First-principles data

DFT-HSE06 predicts that PbZn4S3Se2 in Imm2 has a volume of the unit cell of 475.6 Å³ and a number of formula units Z of 2. DFT-r2SCAN predicts that Ba6NiCu in P-31c has a conventional cell volume (16 atoms) of 806.6 Å³. DFT-PBE predicts that cubic SrTiO3 has a unit cell volume (Z = 1) of 60.86 Å³. DFT-r2SCAN predicts that rock salt ScS in Fm-3m has a conventional cell volume of 141.3 Å³ and a number of atoms in the cell of 8.